Simulation summary

crystal  space group  method  result
Hf2Zr2CN3  R-3m  PET-OMat-S (machine-learned potential)  volume of the conventional unit cell (hexagonal axes, Z = 3) 291.6 Å³; volume per atom 12.15 Å³
CaMgCd2  Fm-3m  DFT (r2SCAN)  cell volume 382.7 Å³; number of atoms in the cell 16; volume per atom 23.92 Å³
CdHgSe2  Imma  DFT (r2SCAN)  cell volume V 760.7 Å³; number of formula units Z 8
Hf2TiNbN4  Pmmm  DFT (PBEsol)  cell volume 85.34 Å³; number of atoms in the cell 8
TaNbWMo  I4/mmm  optPBE-vdW  volume of the unit cell (16 atoms) 272.3 Å³; volume per atom 17.02 Å³
In3VSe4  I-43m  DFT-LDA  unit cell volume 411.0 Å³; number of atoms in the cell 16
Pd5PtGe8  P2/m  DFT (PBEsol)  volume of the unit cell 240.7 Å³; number of formula units Z 1
KNa(N3)2  I422  DFT (r2SCAN)  volume of the unit cell 233.3 Å³; number of atoms in the cell 16
NaAl2S3I  Cm  r2SCAN+rVV10  cell volume V (Z = 2) 363.8 Å³
RaSb2O6  P-31m  DFT (r2SCAN)  unit-cell volume 147.9 Å³; number of atoms in the cell 9
Si3C  P3m1  GFN1-xTB (tight binding)  unit cell volume (12 atoms) 195.9 Å³
Cr2OCl4  C2/m  r2SCAN+U+rVV10  volume of the unit cell 270.6 Å³; number of formula units Z 2
Ni3Pt5  P4/mmm  DFT (r2SCAN)  unit cell volume (8 atoms) 109.4 Å³
Ba2AuAlCl8  P4mm  PBE+D3(BJ)  cell volume V 322.2 Å³; number of formula units Z 1; volume per atom 26.85 Å³
TaWSe8  P422  DFT (r2SCAN)  unit cell volume (Z = 1) 226.0 Å³
CoPdGa2  Fm-3m  DFT (r2SCAN)  unit cell volume 216.2 Å³; number of formula units Z 4
LiBe4AlN4  C2/m  DFT (r2SCAN)  unit cell volume (Z = 2) 138.6 Å³
Cd3HgZn2Te6  P1  Stillinger-Weber (force field)  unit cell volume 383.6 Å³; number of atoms in the cell 12
Sr2Y2O5  P4/mmm  DFT (r2SCAN)  unit cell volume (9 atoms) 152.0 Å³; volume per atom 16.89 Å³
Ge2SCl2  Cmcm  DFT (r2SCAN)  unit cell volume 599.4 Å³; number of formula units Z 4
Ba12MgAu6  Im-3  DFT (r2SCAN)  cell volume V 1647 Å³; number of atoms in the cell 38; volume per atom 43.33 Å³
tetragonal yttrium dicarbide  I4/mmm  rev-vdW-DF2  cell volume (6 atoms) 82.44 Å³
Hf5Zr3In2Bi2  Imm2  DFT (PBEsol)  cell volume V 525.9 Å³; number of formula units Z 2
NbPt8  I4/mmm  GFN1-xTB (tight binding)  unit cell volume (18 atoms) 304.3 Å³; volume per atom 16.90 Å³
Ti5WO13  P-1  hybrid DFT (HSE06)  unit cell volume (Z = 4) 807.9 Å³
YPt2Ge2  I4/mmm  OFR2  unit cell volume 182.5 Å³; number of atoms in the cell 10; volume per atom 18.25 Å³
LaPtGa2Ge  I4mm  DFT (r2SCAN)  conventional cell volume (Z = 2) 201.4 Å³
BAl6Sb3As4  C2/m  PET-MAD-S 1.6 (machine-learned potential)  unit cell volume (28 atoms) 553.4 Å³; volume per atom 19.76 Å³
Zr2Ta2Rh  I4/mmm  DFT (PBEsol)  unit cell volume (Z = 2) 182.0 Å³
Ti3Ga  Pmmn  DFT-LDA  cell volume 122.2 Å³; number of atoms in the cell 8; volume per atom 15.28 Å³
Fe2Pd2Au  C2/m  DFT (r2SCAN)  unit cell volume 145.7 Å³; number of atoms in the cell 10
NbPt2  Immm  DFT (r2SCAN)  unit cell volume 95.04 Å³; number of atoms in the cell 6